DFT results

Calculations on ordered Hf0.5Ti1.5Ru [P4/mmm] with r2SCAN yield an E_hull of 49 meV/atom, a cohesive energy of the solid of 6.03 eV/atom, a DOS at the Fermi level of 0.65 per eV per atom, a γ_band of 4.62 mJ/(mol K²), a theoretical density of 9.05 g/cm³ and a formation energy with SOC of -0.532 eV/atom.
With PBEsol, we obtain for Al1 La3 O1 [Pm-3m] a lowest Γ-point phonon frequency excluding acoustic modes (imaginary reported as negative) of 91.17 cm^-1, an average linear thermal expansion coefficient at 300 K of 9.504 ppm/K, a thermodynamic Grüneisen parameter γ_th at 300 K of 1.311, a constant-pressure heat capacity (Cp) at 300 K of 119.90 J/(mol K) and an entropy at 298.15 K of 185.65 J/(mol K).
Calculations on Ca1 Ni2 Si1 [P6_3/mmc] with r2SCAN yield an entropy of lattice vibrations at 50 K of 7.6 J/(mol K), an entropy of lattice vibrations at 100 K of 33.2 J/(mol K), an entropy of lattice vibrations at 200 K of 81.2 J/(mol K), an entropy of lattice vibrations at 298 K of 115.6 J/(mol K), an entropy of lattice vibrations at 600 K of 182.0 J/(mol K) and an entropy of lattice vibrations at 1000 K of 232.0 J/(mol K).
With r²SCAN+rVV10, we obtain for amorphous Ge44Ga20Se36 (remark: a learned potential made the glass) a vibrational entropy (300 K) of 4.47 k_B per atom and a zero point energy E_ZP of 28.9 meV/atom.